When SbPSSe2 (space group Cm) is calculated with LDA (remark: doubtful: the cell and its end members may not have kept one structure), the ΔH_mix relative to P2SSe2 (C2/m) and Sb2SSe2 (C2/m) is 37.14 meV/atom.